Simulation summary

PBE0 gives the niobium–nitrogen complex (Nb_Hf–N_O) in monoclinic HfO₂ (remark: N_O–Nb_Hf(+6) may not be converged; N_O(+5) may not be converged) a binding energy (positive if they attract) (N_O(+5) + Nb_Hf(+1) → N_O–Nb_Hf(+6)) of -0.88 eV.

r2SCAN meta-GGA gives the phosphorus–magnesium complex (P_Si–Mg_Si) in 4H-SiC (space group P6₃mc) a binding energy (positive if they attract) (Mg_Si(0) + P_Si(+1) → Mg_Si–P_Si(+1)) of 0.25 eV, a binding energy (positive if they attract) (Mg_Si(-1) + P_Si(+1) → Mg_Si–P_Si(0)) of 0.62 eV and a binding energy (positive if they attract) (Mg_Si(-2) + P_Si(+1) → Mg_Si–P_Si(-1)) of 0.99 eV.

HSE06 hybrid DFT gives the vacancy–phosphorus complex (V_In–P_In) in zinc-blende InP (remark: P_In–v_In can rearrange into a lower defect; v_In(0) can rearrange into a lower defect; the host may rearrange around v_In(0); v_In can rearrange into a lower defect) a binding energy (positive if they attract) (between neutral defects) of 2.28 eV.

PBE0 predicts that the vacancy–fluorine complex (V_In–F_O) in bixbyite In₂O₃ (space group Ia3̄) (remark: the host may rearrange around F_O–v_In(+2); the host may rearrange around v_In(+1)) has a binding energy (positive if they attract) (F_O(+1) + v_In(+1) → F_O–v_In(+2)) of 0.60 eV.